Simulation summary

According to r²SCAN, Rb2KCu3Sb2 (R-3m) has a direction-averaged hole mass mh (harmonic mean) of 0.812 m_e.

According to GGA-PBEsol, Ga2AlB2P5 (R3m, no. 160) has a direction-averaged hole mass mh (harmonic mean) of 0.309 m_e.

At the DFT-LDA level, In3Ga2P5 (I-4m2, no. 119) shows a direction-averaged hole mass mh (harmonic mean) of 0.137 m_e.

According to r²SCAN+rVV10, BiNbO4 (I41/a) has a direction-averaged hole mass mh (harmonic mean) of 1.234 m_e.